According to r2SCAN+rVV10, Na2H2S3O10F2 (P2/c) has a total magnetic moment of 0.00 μB per formula unit.

According to optB86b-vdW, austenitic Ni<sub>2</sub>MnGa has a total spin moment per formula unit of 4.06 μB.

According to PBE0, LuInF6 (Fm-3m) has a total magnetic moment of 0.00 μB per formula unit.

At the DFT (r2SCAN) level, tetragonal CaTh<sub>2</sub>S<sub>4</sub> (No. 122) (remark: the magnetic order is undecided) shows a total spin moment of 0.22 μB/formula unit.